compound	symmetry	system	functional	result
HfMoIr6	P4/mmm, No. 123	-	r2SCAN	unscreened Drude plasma energy 5.20 eV; minimum unscreened plasma energy over polarizations 5.12 eV; absorptance averaged over the solar spectrum in the opaque limit 36 %; T_lum (film thickness 10 nm) 9 %; spectral width of the hyperbolic regime 0.00 eV; average imaginary part of the interband relative permittivity (800–2500 nm) 41
Li2PdO2	Immm, No. 71	interstitial H (H(i))	HSE06	(+/0) level relative to the valence band maximum 1.90 eV; donor ionization energy (+/0) 1.30 eV; acceptor ionization energy (0/-) 2.44 eV; (0/-) level's depth below the conduction band minimum 0.76 eV
Co2PaReO8	Cmmm, No. 65	-	r2SCAN+U	mean atomic spin moment of cobalt including its induced spin density 3 μB
Fm-3m Rb2O(110) on I-42d CuInSe2(110)	-	-	r2SCAN+rVV10	work of separation per unit area 1.11 J m⁻²; minimum atom–atom distance between film and substrate 2.00 angstrom; dipole-induced potential shift at the interface -2.58 eV
FeAuI4	I-4, No. 82	-	r2SCAN+U+rVV10 shifted to the HSE06 gap	long-wavelength refractive index 2.53; high-frequency dielectric constant 6.39; RI at 589 nm 4.05; zero-frequency electronic birefringence Δn(0) 0.080; birefringence (λ = 589 nm) 0.899; lowest photon energy with direct absorption coefficient α_dir ≥ 1 μm⁻¹ 1.88 eV
Hf8C4N3	C2/m	-	r2SCAN	volume per atom 12.9 A^3/atom
FeNi2Rh3	Cmmm, No. 65	-	r2SCAN	Fe-site V_zz -2.45 ×10²¹ V/m²; electric field gradient asymmetry η at the iron nucleus 0.03
NiRhSb6	C2/m, No. 12	-	r2SCAN+rVV10	ρλ product along the least favorable axis 42.6 ×10⁻¹⁶ Ω m²
Fr2AgBiF6	Fm-3m, No. 225	-	r2SCAN	volume per atom 20.9 A^3/atom
KLiYF5	P21/c, No. 14	n-type carriers	r2SCAN + SOC	Seebeck coefficient (1e+18 cm⁻³ doping, 900 K) -582 μV/K; Seebeck coefficient (1e+19 cm⁻³ doping, 900 K) -384 μV/K; Seebeck coefficient (1e+20 cm⁻³ doping, 900 K) -194 μV/K; Seebeck coefficient (1e+21 cm⁻³ doping, 900 K) -39 μV/K
BeSiSb2	Amm2, No. 38	-	PET-OMat-S (machine-learned potential)	formation enthalpy 0.14 eV/atom
ordered RhSb0.5As0.5	Pmc21, No. 26	-	r2SCAN	absorption cross section per unit volume of a small sphere in water from 400 to 700 nm 13 μm²/μm³; absorption cross section per unit volume of a small sphere in water from 700 to 1350 nm 4.8 μm²/μm³